Computed values

| compound | symmetry | case | theory | remark | calculated energy gap [eV] |
|---|---|---|---|---|---|
| CrHoO4Br | C2/m | - | r2SCAN | 4f levels left out | 0.6 |
| BaMgAsF | P4/nmm | - | HSE06 | - | 2.2 |
| VPbCa2Cl8 | P2/m | - | HSE06 | - | 3.7 |
| Cu2V5Ta5 | Pmmm | superlattice with a 1 + 1 repeat | LDA | - | 0.0 |
| RuLaSr2O6 | C2/m | - | HSE06 | - | 2.5 |
| Rb3Cu2MnBr8 | P-3m1 | - | HSE06 | - | 0.0 |
| Ac3SiO2N3 | P-1 | ISPIN = 1 | r2SCAN+rVV10 | - | 2.1 |
| SrAg4Br8 | R-3m | - | HSE06 | - | 0.0 |